DFT results

V₃Cu in #65 was studied in PET-MAD-S 1.6 (machine-learned potential), where its atomic volume equals 12.8 Å³/atom.

BaSrMg₄Ti₄O₁₄ in #8 was studied in DFT (PBEsol), where its atomic volume equals 11.4 Å³/atom.